Calculated properties

Within r2SCAN, a Ba1 F5 Ga1(100) slab [P212121] (remark: perhaps lowered by a distortion) is found to have an E_surf of 0.5 J/m².

an As2 In1 Pd7 Sb2(001) slab [C2/m] (15.1 Å thick) was studied in PET-OMAD-S (machine-learned potential), where its E_surf equals 1.2 J/m².

a Ni2 Si2 Th1(103) slab [I4/mmm] (Ni termination above Si) was studied in r2SCAN, where its E_surf equals 1.5 J/m².

an As1 Ga1 Ta1(110) slab [I4/mmm] was studied in r2SCAN, where its E_surf equals 1.3 J/m².

an Al2 Ge3 O12 Sr3(110) slab [Ia-3d] was studied in r2SCAN, where its E_surf equals 1.1 J/m².

Within r2SCAN, a β-SnWO4(201) slab (O termination above O, Sn (out of SnO), O (out of SnO) and SnW) is found to have an E_surf of 0.2 J/m².

Within r2SCAN+rVV10, a La1 Te2(111) slab [P4/nmm] (La termination above Te) is found to have an E_surf of 0.5 J/m².

Within r2SCAN, a Ge1 O8 Sn3(010) slab [Cmmm] is found to have an E_surf of 1.3 J/m².

Within r2SCAN, a Cu1 K1 Te2 Zn1(105) slab [I-4m2] is found to have an E_surf of 0.2 J/m².

a Bi1 Ca2 O6 Ta1(110) slab [P21] was studied in r2SCAN, where its E_surf equals 1.0 J/m².

Within r2SCAN, a Ga1 In3 O6(332) slab [Ia-3] is found to have an E_surf of 1.1 J/m².

Within r2SCAN+U, a Ca1 F5 Fe1(001) slab [P21/c] (half a layer of F termination above F, Fe, F, F, F, 2 Ca, F, F, F, Fe, F, 2 F and F) is found to have an E_surf of 0.5 J/m².

a Ba3 Na1 O2(011) slab [Pmmn] was studied in r2SCAN, where its E_surf equals 0.2 J/m².

an Al1 Ir1 Si6(0001) slab [R-3m] was studied in r2SCAN, where its E_surf equals 1.2 J/m².

Within r2SCAN, a Hf1 Zr7(001) slab [Immm] is found to have an E_surf of 2.0 J/m².

Within r2SCAN, the (310) surface of ZrO [Pm-3m] is found to have an E_surf of 1.4 J/m².

Within r2SCAN, a Fe1 Sc1 Si1(201) slab [Pnma] is found to have an E_surf of 2.0 J/m².

a Br4 F10 H4 Si3 Y4(001) slab [P-1] was studied in r2SCAN, where its E_surf equals 0.0 J/m².

a pyrochlore Lu2Ru2O7(110) slab was studied in r2SCAN, where its E_surf equals 1.6 J/m².

a G-phase Ti6Co7Al16(111) slab was studied in r2SCAN, where its E_surf equals 2.0 J/m².

Within r2SCAN, a Ge1 Si1 Sn2(001) slab [I-42d] is found to have an E_surf of 0.9 J/m².

The (10-12) surface of Sc2Fe3Si [P63/mmc] was studied in r2SCAN, where its E_surf equals 2.0 J/m².

Within r2SCAN, an Ag2 Ba1 Pd3(111) slab [Cmmm] is found to have an E_surf of 1.1 J/m².

Within r2SCAN, a Be5 Ca1 P4(201) slab [P21/c] is found to have an E_surf of 0.5 J/m².

a Bi1 Zr5(11-23) slab [R32] was studied in r2SCAN, where its E_surf equals 1.4 J/m².

a cubic Zr2C(001) slab (7.0 Å thick) was studied in r2SCAN, where its E_surf equals 1.8 J/m².

Within r2SCAN, the (20-1) surface of La3Nb8O24 [C2/m] is found to have an E_surf of 1.1 J/m².

Within PET-OMAD-S (machine-learned potential), an Ag1 Cd2 Ga1 S4(100) slab [I-42m] (8.6 Å thick) is found to have an E_surf of 0.7 J/m².

a C1 K1 N1 Se1(010) slab [P21/c] (3.7 Å thick) was studied in r2SCAN, where its E_surf equals 0.1 J/m².

an Au3 Pa1(331) slab [Fm-3m] was studied in r2SCAN, where its E_surf equals 1.1 J/m².

Within r2SCAN+rVV10, the (20-1) surface of Cs2GeSe3 [C2/m] is found to have an E_surf of 0.2 J/m².

The (011) surface of LiLa2NbO6 [P21/c] was studied in r2SCAN, where its E_surf equals 0.9 J/m².